Calculated properties

Hf2TiSe3S3 (P1); r2SCAN+D3(BJ); unit cell volume: 205.2 Å³; number of formula units Z: 1
TaMoRu3Co3 (P4mm); r2SCAN; unit cell volume: 103.6 Å³; number of formula units Z: 1
hexagonal Sc₂S₃ (scandium(III) sulfide) (P6₃/m, #176); r2SCAN; unit cell volume (Z = 6): 729.0 Å³
tetragonal ordered Y₂Si₀.₅Ge₀.₅S (I4̄m2, #119); r2SCAN; unit cell volume: 374.2 Å³; number of atoms in the cell: 16
orthorhombic MnPdCoNi₅ (Pmm2, #25); PET-OMat-S (machine-learned potential); unit cell volume: 92.98 Å³; number of atoms in the cell: 8
orthorhombic Hf₃CoGe₂ (Pnma, #62); r2SCAN; unit cell volume: 424.5 Å³; number of atoms in the cell: 24
trigonal MgScSe₂ (P3̄m1, #164); r2SCAN; unit cell volume: 82.40 Å³; number of atoms in the cell: 4
Al3TaO7 (C2221); HSE06; unit cell volume: 440.4 Å³; number of formula units Z: 4